Computed values

1. Na3V3O8 in P-3m1, trigonal: r²SCAN+U volumetric mass density 3.29 g/cc
2. half-Heusler YNiSb: DFT (r2SCAN) volumetric mass density 7.05 g/cc, energy relative to the most stable decomposition products -57 meV per atom, cohesive energy 4.76 eV atom⁻¹
3. Ni4BeB4 in C2/c, monoclinic: DFT (r2SCAN) volumetric mass density 6.78 g/cc, energy relative to the most stable decomposition products 58 meV per atom, cohesive energy 5.46 eV atom⁻¹, D(EF) 0.31 per eV per atom
4. CsCl-type RbI: r²SCAN+rVV10 volumetric mass density 4.23 g/cc, energy relative to the most stable decomposition products -281 meV per atom, cohesive energy 2.85 eV atom⁻¹; vs expt.: RbI (Fm-3m): cohesive energy 123.6 kcal/mol, or 2.68 eV per atom; RbI (cubic, Fm-3m): density 3.55 g/cm³ (298 K)